{"compound": "RuMo", "space_group": "P3̄m1, no. 164", "method": "r2SCAN meta-GGA", "unit-cell volume (4 atoms) [Å³]": 58.60, "volume per atom [Å³]": 14.65}
{"compound": "U₂Ga₂Te", "space_group": "R3̄m, no. 166", "method": "DFT (PBE)", "unit cell volume (hexagonal axes) [Å³]": 369.0, "number of atoms in the cell": 15}
{"compound": "Ti₃MoCo₂Si₂Ge", "space_group": "Amm2, no. 38", "method": "DFT (PBEsol)", "unit cell volume (18 atoms) [Å³]": 244.2, "volume per atom [Å³]": 13.56}
{"compound": "Sr2Y2AgAuSe2Te4", "space_group": "Amm2", "method": "r2SCAN+D3(BJ)-ATM", "volume of the unit cell (Z = 2) [Å³]": 681.6}
{"compound": "thionyl difluoride", "space_group": "Pca2₁, no. 29", "method": "DFT-LDA", "remark": "doubtful: it relaxed to a cell whose proportions differ from the given one's by over 8%", "cell volume V [Å³]": 198.7, "number of formula units Z": 4, "volume per atom [Å³]": 12.42}
{"compound": "tungstic oxide", "space_group": "Pm3̄m, no. 221", "method": "SevenNet-l3i5 (machine-learned potential)", "cell volume V (4 atoms) [Å³]": 57.62}
{"compound": "Co₂InTe₃", "space_group": "I4̄m2, no. 119", "method": "r2SCAN meta-GGA", "cell volume [Å³]": 348.8, "number of atoms in the cell": 12}
{"compound": "Hf₃PtN", "space_group": "Cmcm, no. 63", "method": "r2SCAN meta-GGA", "unit cell volume (Z = 4) [Å³]": 329.6}
{"compound": "KF", "space_group": "Fm-3m", "method": "r2SCAN+U", "unit cell volume [Å³]": 150.4, "number of atoms in the cell": 8}
{"compound": "Cs₂PoCl₂Br₄", "space_group": "I4/mmm, no. 139", "method": "DFT (PBEsol)", "unit-cell volume [Å³]": 636.5, "number of atoms in the cell": 18}
{"compound": "SnSSe", "space_group": "P3̄m1, no. 164", "method": "HSE06+D3(BJ)", "unit cell volume (6 atoms) [Å³]": 138.9}
{"compound": "ZrIr2Pt", "space_group": "P4/mmm", "method": "LAK", "volume of the unit cell (Z = 1) [Å³]": 64.64}
{"compound": "KNiAu₃(CN)₆", "space_group": "P312, no. 149", "method": "r2SCAN meta-GGA", "unit-cell volume [Å³]": 308.5, "number of atoms in the cell": 17}
{"compound": "TaNbRe", "space_group": "I4mm", "method": "DFT (PBEsol)", "unit cell volume [Å³]": 98.70, "number of atoms in the cell": 6}
{"compound": "Hf6N5", "space_group": "C2/m", "method": "r2SCAN+rVV10", "unit-cell volume [Å³]": 275.4, "number of formula units Z": 2}
{"compound": "Rb2Cd2SSe2", "space_group": "C2/m", "method": "optB88-vdW", "conventional cell volume (14 atoms) [Å³]": 442.8, "volume per atom [Å³]": 31.63}